r2SCAN gives the cubic double perovskite IrYBa2O6(210) surface an E_surf of 1.36 J/m^2.